Computed values

C9H8N2O7S (P-1) was studied in r2SCAN+rVV10 shifted to the HSE06 gap, where its n(589 nm) at 32° from the a axis equals 1.59, its index of refraction at 56° to the b-axis for a wavelength of 589 nm equals 2.08 and its refractive index n for 589 nm light polarised at 23° to the c axis equals 2.22. Within r2SCAN, the (100) surface plane of Mn₂Zr₂CGe₂ (No. 139) (7.6-Å-thick slab) is found to have a mean nearest-neighbor separation of 2.271 Å, a film thickness (nucleus to nucleus) of 6.418 Å and a minimum interatomic distance of 1.978 Å. Y6GeAs2Te3 (C2/m) was studied in r2SCAN+rVV10, where its ε2^inter(0.5 eV) equals 0.53, its ε2^inter(0.75 eV) equals 0.32, its ε2^inter(1 eV) equals 0.43, its ε2^inter(1.25 eV) equals 2.1, its ε2^inter(1.5 eV) equals 2.5 and its ε2^inter(2 eV) equals 7.6. SrNb₂Se₄ (No. 57) (temperature: 600, bands: hse06, carriers: holes, doping: 19) was studied in perturbation theory (r2SCAN), where its high-frequency dielectric constant ε∞ used in the AMSET calculation equals 11.7. Within r2SCAN, the (310) surface plane of Pd₁₆B₃ (No. 15) is found to have a vacuum work function of 4.72 eV. Within r2SCAN, Ta₂Ru₃Ga (No. 123) is found to have a calculated band gap in the presence of spin-orbit coupling of 0.00 eV. Li₃MgHf₁₂N₁₆ (No. 12) was studied in r2SCAN, where its crystallographic density Dx equals 11.23 g cm⁻³, its formation energy ΔEcp relative to the most competing phases equals 1 meV atom⁻¹, its cohesive energy Ec equals 6.81 eV atom⁻¹ and its DOS at the Fermi level equals 0.10 per eV per atom. Within r2SCAN+U, La₂MnO₆ (No. 15) is found to have a 2p-projected electron count per O site in the occupied bands of 4.7 and an oxygen 2p band centre (filled states only, valence band top at zero) of -2.60 eV. In the lab, FeSbTe (P21/c) shows a density of 7.97 g/cm³ (arsenopyrite type, 298 K, X-ray density). Within r2SCAN, FeSbTe (No. 14) is found to have a crystallographic density Dx of 7.91 g cm⁻³, a formation energy ΔEcp relative to the most competing phases of 82 meV atom⁻¹, a cohesive energy Ec of 3.17 eV atom⁻¹ and a DOS at the Fermi level of 0.13 per eV per atom. Within r2SCAN, Mo3S4 (R-3) is found to have a plasma frequency ωp of 1.7 eV, an RMS Fermi speed of 0.18 ×10⁶ m/s, a spin-summed density of states at the Fermi energy of 0.61 per eV per atom, a λ of 1.32, a transport EPC parameter of 1.35 and a phonon energy at which the cumulative transport electron-phonon coupling reaches half its total of 15 meV. CaLaRhGa (No. 38) was studied in r2SCAN, where its stiffness matrix element C11 equals 85.4 GPa, its stiffness matrix element C12 equals 49.5 GPa, its stiffness matrix element C13 equals 42.9 GPa, its stiffness matrix element C22 equals 79.8 GPa, its stiffness matrix element C23 equals 39.4 GPa and its stiffness matrix element C33 equals 66.8 GPa. Sr12Mn6O23 (P-1) was studied in r2SCAN+U, where its incompressibility equals 126 GPa.